## HfSi2O6 (space group C2/c), interstitial Ag
DFT (r2SCAN) results
Ag binding energy (one added atom): -3.62 eV
excess volume of the cell with one added Ag atom over the pristine cell: 14.3 Å³
change in total magnetic moment of the cell on adding one Ag atom: 1 Bohr magnetons